Calculated properties

With r2SCAN+rVV10, we obtain for KMnBi in P4/nmm a formation energy relative to the convex hull of 0.0 meV/atom, an atomization energy per atom of 2.71 eV/atom, a density of 5.48 g/cm³ and a heat of formation with spin-orbit effects included of -0.372 eV/atom.
With r2SCAN+rVV10, we obtain for C16H10BrFO in P-1 a formation energy relative to the convex hull of 229 meV/atom, an atomization energy per atom of 5.34 eV/atom and a density of 1.76 g/cm³.